* Sm-Ga compound SmGa4 (I4/mmm, No. 139): DFT-PBEsol Hubbard-I promotion energy of an f electron into empty conduction states 6.3 eV
* YbF2 (P-62m): DFT-PBEsol Hubbard-I promotion energy of an f electron into empty conduction states 3.2 eV
* Ba2EuNbO6 (I4/m): DFT-PBEsol Hubbard-I promotion energy of an f electron into empty conduction states 6.9 eV
* Pr-Au-Pb compound PrAuPb (P63/mmc, No. 194): DFT-PBEsol Hubbard-I promotion energy of an f electron into empty conduction states 4.1 eV
* double perovskite Ba2SmSbO6: DFT-PBEsol Hubbard-I promotion energy of an f electron into empty conduction states 7.1 eV